Simulation summary

Within PET-OMAD-S (machine-learned potential), MgYPd2 [Fm-3m] is found to have a frequency of the lowest Γ-point optical mode (negative values denote imaginary frequencies) of 85.20 cm-1, a mean linear expansion coefficient α at 300 K of 15.47 ×10⁻⁶ K⁻¹, an overall Grueneisen parameter (T = 300 K) of 2.021, a heat capacity at 300 K under constant pressure of 98.40 J/(mol K) and an entropy (298.15 K) of 159.80 J/(mol K).

Within PBEsol, Al$_3$As$_2$Sb [P3m1, #156] is found to have a frequency of the lowest Γ-point optical mode (negative values denote imaginary frequencies) of 50.35 cm-1, a mean linear expansion coefficient α at 300 K of 3.691 ×10⁻⁶ K⁻¹, an α$_{⊥c}$(300 K) of 3.860 ×10⁻⁶ K⁻¹, a linear thermal expansion coefficient parallel to the c axis at 300 K of 3.355 ×10⁻⁶ K⁻¹, an overall Grueneisen parameter (T = 300 K) of 0.477 and a heat capacity at 300 K under constant pressure of 134.40 J/(mol K).

Zr$_3$In [Pm$\bar{3}$n, #223] was studied in PBEsol, where its frequency of the lowest Γ-point optical mode (negative values denote imaginary frequencies) equals 94.66 cm-1, its mean linear expansion coefficient α at 300 K equals 9.041 ×10⁻⁶ K⁻¹, its overall Grueneisen parameter (T = 300 K) equals 1.520, its heat capacity at 300 K under constant pressure equals 100.20 J/(mol K) and its entropy (298.15 K) equals 151.60 J/(mol K).

Within PBEsol, Rh$_2$CuGa [Fm$\bar{3}$m, #225] is found to have a frequency of the lowest Γ-point optical mode (negative values denote imaginary frequencies) of 173.9 cm-1, a mean linear expansion coefficient α at 300 K of 9.827 ×10⁻⁶ K⁻¹, an overall Grueneisen parameter (T = 300 K) of 2.111, a heat capacity at 300 K under constant pressure of 97.84 J/(mol K) and an entropy (298.15 K) of 129.24 J/(mol K).

Ca$_3$SiO [Imma, #74] was studied in PBEsol, where its frequency of the lowest Γ-point optical mode (negative values denote imaginary frequencies) equals 13.13 cm-1, its mean linear expansion coefficient α at 300 K equals 13.24 ×10⁻⁶ K⁻¹, its overall Grueneisen parameter (T = 300 K) equals 1.401, its heat capacity at 300 K under constant pressure equals 114.20 J/(mol K) and its entropy (298.15 K) equals 137.90 J/(mol K).

α-SnS [Pnma] (at 4.5 GPa) was studied in r2SCAN, where its frequency of the lowest Γ-point optical mode (negative values denote imaginary frequencies) equals 43.71 cm-1, its mean linear expansion coefficient α at 300 K equals 8.613 ×10⁻⁶ K⁻¹, its overall Grueneisen parameter (T = 300 K) equals 0.771, its heat capacity at 300 K under constant pressure equals 47.36 J/(mol K) and its entropy (298.15 K) equals 73.16 J/(mol K). As measured, SnS (Pnma) at ambient pressure has a heat capacity of 49.25 J/(mol K) (298 K). As measured, SnS (orthorhombic, Pnma) at ambient pressure has a standard entropy of 77 J/(mol K) (298 K). As measured, SnS (α, Pnma) at ambient pressure has a linear thermal expansion coefficient of 14.1 10⁻⁶/K (300 K, average over axes).

Within r2SCAN, GaAlS$_3$ [R3c, #161] is found to have a frequency of the lowest Γ-point optical mode (negative values denote imaginary frequencies) of 107.2 cm-1, a mean linear expansion coefficient α at 300 K of 9.768 ×10⁻⁶ K⁻¹, an overall Grueneisen parameter (T = 300 K) of 1.458, a heat capacity at 300 K under constant pressure of 111.20 J/(mol K) and an entropy (298.15 K) of 122.80 J/(mol K).

SrZrN$_2$ [R$\bar{3}$m, #166] was studied in r2SCAN, where its frequency of the lowest Γ-point optical mode (negative values denote imaginary frequencies) equals 83.11 cm-1, its mean linear expansion coefficient α at 300 K equals 11.30 ×10⁻⁶ K⁻¹, its α$_{⊥c}$(300 K) equals 12.47 ×10⁻⁶ K⁻¹, its linear thermal expansion coefficient parallel to the c axis at 300 K equals 8.963 ×10⁻⁶ K⁻¹, its overall Grueneisen parameter (T = 300 K) equals 2.351 and its heat capacity at 300 K under constant pressure equals 84.36 J/(mol K).

Within PET-OMAD-S (machine-learned potential), Ta$_2$Ru [I4/mmm, #139] is found to have a frequency of the lowest Γ-point optical mode (negative values denote imaginary frequencies) of 144.3 cm-1, a mean linear expansion coefficient α at 300 K of 6.455 ×10⁻⁶ K⁻¹, an overall Grueneisen parameter (T = 300 K) of 1.817, a heat capacity at 300 K under constant pressure of 72.69 J/(mol K) and an entropy (298.15 K) of 108.99 J/(mol K).

Within r2SCAN, HP3-silicon disulfide (SiS2) is found to have a frequency of the lowest Γ-point optical mode (negative values denote imaginary frequencies) of 125.1 cm-1, a mean linear expansion coefficient α at 300 K of 8.984 ×10⁻⁶ K⁻¹, an overall Grueneisen parameter (T = 300 K) of 0.512, a heat capacity at 300 K under constant pressure of 61.05 J/(mol K) and an entropy (298.15 K) of 68.37 J/(mol K). Experimentally, SiS2 (Ibam) has a heat capacity of 77.5 J/(mol K) (298 K) and a standard entropy of 80.3 J/(mol K) (298 K).

AgAlO2 [I-42d] was studied in PET-OMAD-S (machine-learned potential), where its frequency of the lowest Γ-point optical mode (negative values denote imaginary frequencies) equals 66.31 cm-1, its mean linear expansion coefficient α at 300 K equals 4.644 ×10⁻⁶ K⁻¹, its overall Grueneisen parameter (T = 300 K) equals 0.680, its heat capacity at 300 K under constant pressure equals 76.04 J/(mol K) and its entropy (298.15 K) equals 97.80 J/(mol K).

BaPbHf$_2$O$_6$ [Imm2, #44] was studied in r2SCAN, where its frequency of the lowest Γ-point optical mode (negative values denote imaginary frequencies) equals 23.27 cm-1, its mean linear expansion coefficient α at 300 K equals 5.295 ×10⁻⁶ K⁻¹, its overall Grueneisen parameter (T = 300 K) equals 1.058, its heat capacity at 300 K under constant pressure equals 208.4 J/(mol K) and its entropy (298.15 K) equals 270.9 J/(mol K).

Within PBEsol, YRhTe [F$\bar{4}$3m, #216] is found to have a frequency of the lowest Γ-point optical mode (negative values denote imaginary frequencies) of 149.3 cm-1, a mean linear expansion coefficient α at 300 K of 10.15 ×10⁻⁶ K⁻¹, an overall Grueneisen parameter (T = 300 K) of 1.900, a heat capacity at 300 K under constant pressure of 73.05 J/(mol K) and an entropy (298.15 K) of 108.54 J/(mol K).

GeSn3O8 [C2/m] was studied in r2SCAN, where its frequency of the lowest Γ-point optical mode (negative values denote imaginary frequencies) equals 125.7 cm-1, its mean linear expansion coefficient α at 300 K equals 3.962 ×10⁻⁶ K⁻¹, its overall Grueneisen parameter (T = 300 K) equals 0.948, its heat capacity at 300 K under constant pressure equals 217.9 J/(mol K) and its entropy (298.15 K) equals 196.3 J/(mol K).

Ta2V [I4/mmm] was studied in PET-OMAD-S (machine-learned potential), where its frequency of the lowest Γ-point optical mode (negative values denote imaginary frequencies) equals 128.4 cm-1, its mean linear expansion coefficient α at 300 K equals 7.717 ×10⁻⁶ K⁻¹, its overall Grueneisen parameter (T = 300 K) equals 1.631, its heat capacity at 300 K under constant pressure equals 72.48 J/(mol K) and its entropy (298.15 K) equals 111.75 J/(mol K).

Within r2SCAN, MgCdSSe [Pmm2, #25] is found to have a frequency of the lowest Γ-point optical mode (negative values denote imaginary frequencies) of 66.41 cm-1, a mean linear expansion coefficient α at 300 K of 4.671 ×10⁻⁶ K⁻¹, an overall Grueneisen parameter (T = 300 K) of 0.524, a heat capacity at 300 K under constant pressure of 92.28 J/(mol K) and an entropy (298.15 K) of 136.20 J/(mol K).